DFT results

## Ga3CuSc2 [No. 122]
DFT (r2SCAN) results
unit-cell volume (24 atoms): 445.2 Å³

## PdCoBa2N [No. 123]
DFT (PBEsol) results
unit-cell volume: 110.0 Å³
number of atoms in the cell: 5

## Sr2MgReSe6 [Fm-3m]
DFT (r2SCAN) results
unit-cell volume (Z = 4): 1022 Å³

## Sr4Po3S [Pm-3m]
hybrid DFT (HSE06) results
unit-cell volume (Z = 1): 297.8 Å³

## GaInZr4 [No. 97]
DFT (PBEsol) results
unit-cell volume: 252.0 Å³
number of formula units Z: 2

## delafossite InCuO2
PET-MAD-S 1.6 (machine-learned potential) results
unit-cell volume (hexagonal axes): 163.8 Å³
number of atoms in the cell: 12

## CsCl-type CoSi [Pm-3m]
revPBE results
unit-cell volume: 22.10 Å³
number of formula units Z: 1

## CdHgZnS3 [Cm]
DFT (r2SCAN) results
unit-cell volume: 282.1 Å³
number of atoms in the cell: 12
volume per atom: 23.51 Å³